| compound | space group | system | theory | result |
|---|---|---|---|---|
| monoclinic SrV2SbO8 | C2/m | 121Sb Mössbauer resonance | r²SCAN | δIS (Sb, rel. to InSb) 2.08 mm/s; e²qQ for Sb 1.88 mm/s; electric field gradient (EFG) Vzz at antimony nuclei -4.28 ×10²¹ V/m²; Sb quadrupolar asymmetry parameter ηQ 0.13 |
| Tl4Pa3SbO12 | Im-3m | 121Sb Mössbauer spectrum | r²SCAN | δIS (Sb, rel. to InSb) 7.37 mm/s; e²qQ for Sb 0.00 mm/s |
| tetragonal Pd15Sn4Sb | P4/mmm | 121Sb Mössbauer resonance | r²SCAN | δIS (Sb, rel. to InSb) 0.49 mm/s; e²qQ for Sb -0.69 mm/s; electric field gradient (EFG) Vzz at antimony nuclei 1.58 ×10²¹ V/m²; Sb quadrupolar asymmetry parameter ηQ 0.00 |
| monoclinic Ba2Pd6Sb | C2/m | 121Sb Mössbauer resonance | r²SCAN | δIS (Sb, rel. to InSb) 1.55 mm/s; e²qQ for Sb 0.98 mm/s; electric field gradient (EFG) Vzz at antimony nuclei -2.23 ×10²¹ V/m²; Sb quadrupolar asymmetry parameter ηQ 0.72 |